| Formula | Space group | Theory | Unit cell volume (Z = 2) [Å³] | Volume per atom [Å³] |
|---|---|---|---|---|
| RuV2Ti | Immm, no. 71 | AM05 | 108.6 | 13.58 |